{"formula": "Cu2BH3S4", "sg": "Cm", "xc": "HSEsol", "conventional cell volume [Å³]": 264.8, "number of atoms in the cell": 20, "volume per atom [Å³]": 13.24}